DFT results

| Formula | Symmetry | Theory | Result |
|---|---|---|---|
| CsTlIn2Br4 | P2/m | PBEsol | G_Hill 6.23 GPa; aggregate Young's modulus Y (VRH) 16.82 GPa; Poisson's ratio (Hill) 0.349; longitudinal sound speed in the polycrystalline material 2.340 km s⁻¹; vt (polycrystal) 1.127 km s⁻¹ |
| CsH₃Cu₂S₂O₁₀ | C2/m | PBEsol | G_Hill 15.84 GPa; aggregate Young's modulus Y (VRH) 38.82 GPa; Poisson's ratio (Hill) 0.226; longitudinal sound speed in the polycrystalline material 3.535 km s⁻¹; vt (polycrystal) 2.105 km s⁻¹; θD from the mean sound velocity 298.4 K |
| Ga₃PdBa | I4mm | MACE-MPA-0 (machine-learned potential) | G_Hill 23.39 GPa; aggregate Young's modulus Y (VRH) 60.39 GPa; single-crystal elastic constant C11 76.28 GPa; single-crystal elastic constant C12 22.91 GPa; single-crystal elastic constant C13 38.97 GPa; single-crystal elastic constant C33 84.84 GPa |
| CrTiZr₂Hf₄N₄ | Imm2 | PET-OMat-S (machine-learned potential) | G_Hill 93.13 GPa; aggregate Young's modulus Y (VRH) 239.5 GPa; maximum phonon frequency at Γ (simulation cell) 568.8 1/cm; Poisson's ratio (Hill) 0.286; longitudinal sound speed in the polycrystalline material 5.571 km s⁻¹; vt (polycrystal) 3.052 km s⁻¹ |